PdSBr2 in P-1 / HSE06+D3 / conventional cell volume (8 atoms) 195.6 Å³
MgZn3O4 in Amm2 / optB88-vdW / conventional cell volume (16 atoms) 203.0 Å³
Ag7Cd in Fm-3m / GGA-PBEsol / volume of the conventional unit cell 543.3 Å³ / number of formula units Z 4
1T-MnSe2 in P-3m1 / rVV10 / unit cell volume (Z = 1) 63.30 Å³
HgGaS2Cl in I-42d / r²SCAN+rVV10 / cell volume 951.6 Å³ / number of atoms in the cell 40 / volume per atom 23.79 Å³
LaZnAsO in R-3m / r²SCAN / volume of the unit cell (hexagonal axes, Z = 6) 467.8 Å³
RbKAl2Si2 in P4mm / r²SCAN / unit-cell volume 157.1 Å³ / number of formula units Z 1
SnSi4C5 in P3m1 / GGA-PBEsol / unit cell volume 114.1 Å³ / number of formula units Z 1 / volume per atom 11.41 Å³
zinc-blende ZnS / Stillinger-Weber (force field) / cell volume 158.0 Å³ / number of formula units Z 4 / volume per atom 19.75 Å³
La3TiSc2O9 in Cmmm / MACE-MPA-0 (machine-learned potential) / unit-cell volume 392.8 Å³ / number of atoms in the cell 30 / volume per atom 13.09 Å³
calcite-type LuBO3 / GGA-PBE / unit cell volume (hexagonal axes, 30 atoms) 349.3 Å³
In4NSb3 in P-4m2 / GGA-PBEsol / conventional cell volume 229.3 Å³ / number of atoms in the cell 8
L21-TiNi2Al / EAM (force field) / unit cell volume (16 atoms) 222.7 Å³ / volume per atom 13.92 Å³
Ti4TaCrC4 in P3m1 / r²SCAN (remark: doubtful) / volume of the conventional unit cell (10 atoms) 121.6 Å³
Ba3NiTa2O9 in P-3m1 / GGA-PBEsol / unit cell volume 198.9 Å³ / number of atoms in the cell 15
VZr2CN2 in P3m1 / r²SCAN / volume of the unit cell 67.07 Å³ / number of formula units Z 1 / volume per atom 11.18 Å³
Cr2AlB in P6_3/mmc / mBEEF / conventional cell volume 88.61 Å³ / number of formula units Z 2
LaNaOSe in P4/nmm / r²SCAN / unit cell volume 170.2 Å³ / number of formula units Z 2
GdLuHg2 in P4/mmm / r²SCAN / volume of the conventional unit cell (4 atoms) 99.24 Å³
HgTa2PS2 in P-6m2 / r²SCAN / conventional cell volume 120.4 Å³ / number of formula units Z 1 / volume per atom 20.07 Å³
CaCu5 in P6/mmm / GGA-PBE / conventional cell volume 92.44 Å³ / number of atoms in the cell 6
Pb6Bi2Se2S7 in R-3m / r²SCAN+rVV10 / unit cell volume (hexagonal axes) 1364 Å³ / number of atoms in the cell 51
WPb2 in P6_222 / GGA-PBE / unit cell volume 204.4 Å³ / number of atoms in the cell 9
Cs5P5Se12 in P-4 / PBE+D3 / conventional cell volume 1437 Å³ / number of formula units Z 2
rock-salt NaBr in Fm-3m / r²SCAN / cell volume 207.6 Å³ / number of atoms in the cell 8 / volume per atom 25.95 Å³
Fe2Co7Ni in P3m1 / SevenNet-l3i5 (machine-learned potential) / unit cell volume (Z = 1) 102.8 Å³
zinc-blende GaSb in F-43m / r²SCAN / conventional cell volume 230.6 Å³ / number of atoms in the cell 8
CeAuIn in F-43m / r²SCAN / cell volume (12 atoms) 329.0 Å³
SrCu in Pm-3m / GGA-PBEsol / volume of the unit cell (2 atoms) 50.29 Å³
Mg2SnZn2Te5 in Imm2 / GGA-PBEsol / unit cell volume (20 atoms) 659.6 Å³ / volume per atom 32.98 Å³
AlBNP in Pmm2 / GGA-PBEsol / unit cell volume (Z = 1) 44.31 Å³
NbMo3 in Pm-3n / AM05 / volume of the conventional unit cell 129.0 Å³ / number of atoms in the cell 8